Q: What does r2SCAN+rVV10 give for La2ZrSe5 (Pnma)?
A: The vib. entropy (50 K) is 36.8 J/(mol K), the vib. entropy (100 K) is 113.6 J/(mol K), the vib. entropy (200 K) is 229.6 J/(mol K), the vib. entropy (298 K) is 304.8 J/(mol K), the vib. entropy (600 K) is 440.8 J/(mol K) and the vib. entropy (1000 K) is 542.4 J/(mol K).

Task: estimate the DFT (r2SCAN) result for Ag2Ru2O7 (C2/m).
Answer: vib. entropy (50 K) 42 J/(mol K), vib. entropy (100 K) 103 J/(mol K), vib. entropy (200 K) 208 J/(mol K), vib. entropy (298 K) 287 J/(mol K), vib. entropy (600 K) 454 J/(mol K) and vib. entropy (1000 K) 587 J/(mol K)

Q: What does PET-MAD, harmonic, at constant volume, on a structure that the potential relaxed and DFT didn't give for AlSi3N5 (P21/m)?
A: The harmonic phonon heat capacity at 298 K calculated with a machine-learned potential is 123.3 J/(mol K).

Task: estimate the DFT (r2SCAN) result for Ti2In (P63/mmc).
Answer: lowest Γ-point phonon frequency excluding acoustic modes (imaginary reported as negative) 55.18 cm⁻¹, direction-averaged CLTE at room temperature 10.10 ppm/K, linear thermal expansivity normal to the c-axis at room temperature 9.749 ppm/K, c-axis coefficient of thermal expansion (CTE) at room temperature 10.80 ppm/K, Grüneisen parameter at room temperature 1.586 and constant-pressure heat capacity (Cp) at room temperature 73.62 J/(mol K)

Task: estimate the PET-OMAD-S (machine-learned potential) result for IrPt (R-3m).
Answer: S at 298.15 K 74.86 J/(mol K)

Q: What does DFT (r2SCAN) give for CrB-type tungsten monoboride?
A: The superconducting pairing gap is 0.88 meV, the relative spread of the superconducting gap is 49 %, the London magnetic penetration depth is 34 nm, the SC coherence length (ξ) is 110 nm, the renormalized Sommerfeld coefficient γ_0(1 + λ_ep) is 3.0 mJ/(K² mol of formula units) and the total DOS at the Fermi level (both spins) is 0.38 per eV per atom.
Experimentally, WB (I41/amd) has a Sommerfeld coefficient of 2.12 mJ/(mol K²).

Q: What does PBEsol, harmonic, at constant volume give for V3Ru5CuGe (R3m) (element: Ge)?
A: The isochoric heat capacity at T = 298 K from harmonic lattice dynamics (DFT-PBEsol) is 231 J/(mol K).

Q: What does r2SCAN+U give for Fe3(BO3)F3 (P63/m)?
A: The heat capacity at constant volume (50 K) is 27 J/(mol K), the heat capacity at constant volume (100 K) is 83 J/(mol K), the heat capacity at constant volume (200 K) is 155 J/(mol K), the heat capacity at constant volume (298 K) is 188 J/(mol K), the heat capacity at constant volume (600 K) is 227 J/(mol K) and the heat capacity at constant volume (1000 K) is 240 J/(mol K).

Q: What does DFT (r2SCAN) give for TiIr4Zn2Sn (P4/mmm)?
A: The convex hull distance ΔE_hull is 60 meV/atom, the E_coh per atom is 5.41 eV/atom, the density of states at the Fermi level is 0.24 per eV per atom, the bare Sommerfeld coefficient is 4.48 mJ/(mol K²), the density ρ is 15.09 g/cm3 and the formation energy with SOC is -0.458 eV/atom.

Q: What does self-consistent phonons (a learned potential corrected by r2SCAN+rVV10, on DFT's structure as the potential relaxed it when warm) give for InO (I4/mmm)?
A: The onset temperature of phonon stability (SCPH, ML potential corrected to r²SCAN) is 0.0 K, the σ^A (600 K, SCPH, r2SCAN-corrected MLIP, no zero-point motion) is 0.31, the static ω of the softest cell-doubling phonon (T = 600 K, SCPH, r²SCAN-corrected ML potential) is 44 cm⁻¹, the lowest static optical phonon frequency at Γ (SCPH, r²SCAN-corrected potential, 600 K) is 130 cm⁻¹, the static frequency of the softest supercell mode at 600 K from SCPH with an r2SCAN-corrected MLIP is 26 cm⁻¹ and the lattice vibrational entropy at T = 600 K (SCPH, ML force field corrected to r2SCAN) is 81.0 J/(mol K).

Task: estimate the DFT (r2SCAN) result for SrCa2Au3 (P4/mmm).
Answer: convex hull distance ΔE_hull 49 meV/atom, E_coh per atom 3.50 eV/atom, density of states at the Fermi level 0.67 per eV per atom, bare Sommerfeld coefficient 9.42 mJ/(mol K²), density ρ 8.48 g/cm3 and formation energy with SOC -0.795 eV/atom

Q: What does r2SCAN+DMFT at 600 K with a fixed double counting, paramagnetic give for dimolybdenum carbide (Mo2C) (P-31m)?
A: The DMFT gap in the paramagnetic phase is 0.0 eV, the DMFT mass enhancement 1/Z is 1.11, the DMFT-calculated electronic heat capacity coefficient per f.u. is 5.2 mJ/(mol K²), the largest single-axis instantaneous local moment from dynamical mean-field theory is 1.74 Bohr magnetons and the largest screened local moment along one axis from paramagnetic DMFT is 0.07 Bohr magnetons.
Measurements on MoC0.5 (alloy, β, hexagonal, P63/mmc) find a band gap of 0 eV (a metal, no gap). Measurements on MoC0.5 (α-Mo2C, orthorhombic, Pbcn) find a Sommerfeld coefficient of 3.41 mJ/(mol K²) (carbon ordered, low-temperature heat capacity).

Task: estimate the r2SCAN+rVV10 result for CsAgAmTe3 (Cmcm).
Answer: convex hull distance ΔE_hull 40 meV/atom, E_coh per atom 3.33 eV/atom, density of states at the Fermi level 0.49 per eV per atom, bare Sommerfeld coefficient 6.90 mJ/(mol K²), density ρ 6.70 g/cm3 and formation energy with SOC -1.009 eV/atom

Q: What does DFT (r2SCAN) give for WRhPdPt (P4mm)?
A: The convex hull distance ΔE_hull is 63 meV/atom, the E_coh per atom is 5.99 eV/atom, the density of states at the Fermi level is 0.72 per eV per atom, the bare Sommerfeld coefficient is 6.80 mJ/(mol K²), the density ρ is 16.37 g/cm3 and the formation energy with SOC is -0.179 eV/atom.

Q: What does r2SCAN+rVV10 give for K2SmP2S7 (C2)?
A: The heat capacity at constant volume (50 K) is 85 J/(mol K), the heat capacity at constant volume (100 K) is 162 J/(mol K), the heat capacity at constant volume (200 K) is 232 J/(mol K), the heat capacity at constant volume (298 K) is 260 J/(mol K), the heat capacity at constant volume (600 K) is 288 J/(mol K) and the heat capacity at constant volume (1000 K) is 295 J/(mol K).

Task: estimate the PBEsol+DMFT result for CaRhFeAsP (Imm2).
Answer: coefficient of the T-linear term in the electronic heat capacity 8.140 mJ/(mol K²)